First-principles data

| Crystal | Space group | Method | Result |
|---|---|---|---|
| Cs3Rb2BaBr6 | C2/m | r2SCAN+rVV10 | energy above hull 69 meV/atom; cohesive energy 3.20 eV/atom; states at Fermi level 0.36 per eV per atom; unenhanced Sommerfeld coefficient 10.2 mJ/(mol K²); density 3.83 g/cm³ |
| monoclinic La4IrTe3 | P2/c | r2SCAN+rVV10 | energy above hull 6 meV/atom; cohesive energy 5.59 eV/atom; states at Fermi level 0.55 per eV per atom; unenhanced Sommerfeld coefficient 10.48 mJ/(mol K²); density 7.14 g/cm³; formation energy with spin-orbit coupling -1.579 eV/atom |
| tetragonal CaGa8 | I4/mmm | r²SCAN | energy above hull 172 meV/atom; cohesive energy 2.82 eV/atom; states at Fermi level 0.35 per eV per atom; unenhanced Sommerfeld coefficient 7.38 mJ/(mol K²); density 5.77 g/cm³ |
| tetragonal CeRh2Sn2 | P4/nmm | r²SCAN | energy above hull 0.0 meV/atom; cohesive energy 5.04 eV/atom; states at Fermi level 0.65 per eV per atom; unenhanced Sommerfeld coefficient 7.60 mJ/(mol K²); density 9.00 g/cm³; formation energy with spin-orbit coupling -0.761 eV/atom |
| NiRhCuGe | F-43m | r²SCAN | energy above hull 79 meV/atom; cohesive energy 4.71 eV/atom; states at Fermi level 0.65 per eV per atom; unenhanced Sommerfeld coefficient 6.12 mJ/(mol K²); density 10.03 g/cm³ |
| tetragonal BaYGa | P4/nmm | r²SCAN | energy above hull 51 meV/atom; cohesive energy 3.46 eV/atom; states at Fermi level 0.21 per eV per atom; unenhanced Sommerfeld coefficient 1.47 mJ/(mol K²); density 4.72 g/cm³ |
| monoclinic Pd8Ga2Ge | C2/m | r²SCAN | energy above hull 31 meV/atom; cohesive energy 4.34 eV/atom; states at Fermi level 0.34 per eV per atom; unenhanced Sommerfeld coefficient 8.9 mJ/(mol K²); density 10.59 g/cm³ |
| tetragonal Ti2RhAu | P4/mmm | r²SCAN | energy above hull 68 meV/atom; cohesive energy 5.14 eV/atom; states at Fermi level 0.69 per eV per atom; unenhanced Sommerfeld coefficient 6.48 mJ/(mol K²); density 10.53 g/cm³; formation energy with spin-orbit coupling -0.604 eV/atom |